First-principles data

Compound	Space group	Method	Result
CdZn3S3Se	R3m	PET-OMat-S+D3(BJ) (machine-learned potential)	unit cell volume (hexagonal axes) 517.9 Å³; number of formula units Z 3; volume per atom 21.58 Å³
YPdGa	P-62m	CHGNet 0.3.0 (machine-learned potential)	volume of the unit cell (9 atoms) 180.7 Å³